First-principles data

According to r2SCAN+rVV10, K2NaBP2 (#12) has a largest Brillouin figure n⁷p²/ρv of 1360.1 10⁻⁹ m² s/kg, a change of the mean refractive index with pressure of 17.34 10⁻³ per GPa, a largest stress-optic coefficient of 101.9 per TPa and a largest acousto-optic figure of merit for longitudinal sound of 32.2 10⁻¹⁵ s³/kg.
According to r2SCAN, Ra2InO3Cl (#129) has a density of 7.52 g/cm³, an energy above competing phases of -31 meV/atom and a cohesive energy of 4.65 eV/atom.
In the lab, FeO(OH) (α (goethite), Pnma) shows an ordered moment of 4 μB (for Fe). In the lab, FeO(OH) (goethite, Pnma) shows a saturation magnetisation of 0.0025 T (weak moment from uncompensated spins at vacancies). At the r2SCAN level, epsilon-FeO(OH) shows a largest atomic moment of 3.74 μB, a magnetisation of 0.00 T and a lead of parallel spins over the best other order of -298 meV per magnetic atom.
According to r2SCAN, KSrF3 (#161) has an electronic permittivity of 1.95, a lowest optical vibration at Γ of 109 cm⁻¹, a highest vibration at Γ, with the longitudinal shift of 401 cm⁻¹ and a mean frequency of the polar vibrations of 166 cm⁻¹.
According to r2SCAN, HfWSi (#216) has a width of the hyperbolic range of photon energy of 0.00 eV, a chroma C* of 14, a lightness L* of 85, a redness a* of 1, a yellowness b* of 14 and a least plasma energy over polarisations of 3.15 eV.
According to PBE+D3(BJ), a sheet of BiSbTe3 has a mean electron effective mass of 0.09 electron masses.
Experiment gives Ni (Fm-3m) a saturation moment per atom of 0.6 μB (fcc). According to LDA (VWN), Ni (#225) has a net magnetic moment of 0.6 μB per atom.
According to PET-OMAD-S (machine-learned potential), Ca4SO3 (Pm-3m) has an elastic Debye temperature of 586.1 K.